Computed values

GGA-PBEsol gives orthorhombic Sc₃Rh₃Fe₂CoCd₃ (Imm2) (remark: another spin order may be lower) a total magnetic moment of 3.98 μB/formula unit. r2SCAN+U gives BaCr2RuO6 (P312) a magnetic moment per formula unit of 2.0 μB. r2SCAN+rVV10 gives rhombohedral BiAlCl₆ (R3̄) a net magnetic moment of 0.00 μB/formula unit. r2SCAN+rVV10 gives tetragonal Gd₅Cu₁₀Ge₃Si₇ (I4mm) (remark: the magnetic order is undecided) a net moment of 35.32 μB/formula unit. r2SCAN+rVV10 predicts that orthorhombic SrMg₅In₂ (Immm) has a total spin moment of 0.00 μB per formula unit. r2SCAN+D4 gives orthorhombic TaSe₅ (Cmcm) a total magnetic moment per formula unit of 0.00 μB. r²SCAN predicts that tetragonal Mn₂Pd₅Cu (I4/mmm) has a magnetic moment of 9.24 μB/formula unit. r²SCAN predicts that MgNi5 (F-43m) has a M_tot per f.u. of 2.72 Bohr magnetons.